Simulation summary

- trigonal TiV3C2As2 in No. 156: DFT (PBEsol) ratio of the resistivity along the least conductive direction to that along the most conductive 1.22, phonon-limited electrical resistivity at room temperature in the lowest-resistivity direction 20.92 μΩ cm, electrical resistivity of a square nanowire 8 nm wide at room temperature 44.3 μΩ cm, Drude transport lifetime τtr at room temperature 19.3 fs, DFT-PBEsol intraband plasma frequency 3.26 eV, electron-phonon resistivity at 77 K in the Ziman approximation 1.64 μΩ cm